Calculated properties

* orthorhombic Mn2NbZr2 in Immm, orthorhombic: PBEsol+DMFT electronic heat capacity coefficient γ 9.865 mJ/(mol K²)